{"compound": "PtIrNi2Si4", "space_group": "Pm, no. 6", "method": "vdW-DF2", "unit cell volume [Å³]": 118.6, "number of atoms in the cell": 8, "volume per atom [Å³]": 14.83}
{"compound": "β-ferric molybdate", "method": "r2SCAN+U", "unit-cell volume [Å³]": 1126, "number of formula units Z": 4, "volume per atom [Å³]": 16.56}
{"compound": "Cd3HgSe4", "space_group": "R3m, no. 160", "method": "Stillinger-Weber (force field)", "unit cell volume (hexagonal axes) [Å³]": 667.1, "number of formula units Z": 3}
{"compound": "scandium(III) sulfide", "space_group": "R-3m, no. 166", "method": "HSE06+D3", "cell volume V (hexagonal axes, Z = 3) [Å³]": 338.4, "volume per atom [Å³]": 22.56}
{"compound": "OsAl2", "space_group": "I4/mmm", "method": "optB88-vdW", "unit cell volume [Å³]": 84.48, "number of formula units Z": 2}
{"compound": "gold(I) sulfide", "space_group": "Pn-3m, no. 224", "method": "PET-MAD-S 1.6 (machine-learned potential)", "cell volume V [Å³]": 148.9, "number of formula units Z": 2}
{"compound": "alpha-NaFeO2-type SrHfN2", "space_group": "R-3m, no. 166", "method": "MS2", "unit cell volume (hexagonal axes) [Å³]": 169.4, "number of atoms in the cell": 12, "volume per atom [Å³]": 14.12}
{"compound": "U2Ni3CuSi4", "space_group": "P-4m2, no. 115", "method": "r2SCAN", "cell volume V [Å³]": 150.6, "number of atoms in the cell": 10}